{"compound": "ZrSn2Se4", "space_group": "Pbam", "method": "r2SCAN+rVV10", "total magnetic moment [μB/formula unit]": 0.00}
{"compound": "CsNa3Au", "space_group": "R-3m", "method": "r2SCAN+rVV10", "total magnetic moment [μB/formula unit]": 0.00}
{"compound": "LiYS2", "space_group": "P-3m1", "method": "r²SCAN", "magnetic moment per formula unit [μB]": 0.00}
{"compound": "Li4HgP2", "space_group": "Pmn21", "method": "r²SCAN", "total spin moment [μB per formula unit]": 0.00}
{"compound": "Fe6O7F5", "space_group": "C2", "method": "r2SCAN+U", "net magnetic moment [μB per formula unit]": 1.00}
{"compound": "Pd3Fe2PtO8", "space_group": "P-1", "method": "r²SCAN", "remark": "another spin order may be lower", "total magnetic moment [μB/formula unit]": 9.60}
{"compound": "Bi4WO8Te", "space_group": "Ima2", "method": "r²SCAN", "magnetic moment [μB per formula unit]": 0.00}
{"compound": "V2Pd5Rh", "space_group": "I4/mmm", "method": "LDA", "remark": "another spin order may be lower", "total spin moment [μB/formula unit]": 1.48}